DFT results

According to r²SCAN, SrCa₂N₂ (strontium calcium nitride) (P3̄m1, No. 164) has a net moment of 0.00 μB per formula unit.